{"formula": "La-Ga-Bi compound La8Ga2Bi", "sg": "C2/m", "xc": "DFT-r2SCAN", "interband ε2 at 0.5 eV": 79, "interband ε2 at 0.75 eV": 58, "interband ε2 at 1 eV": 45, "interband ε2 at 1.25 eV": 39, "interband ε2 at 1.5 eV": 34, "interband ε2 at 2 eV": 23}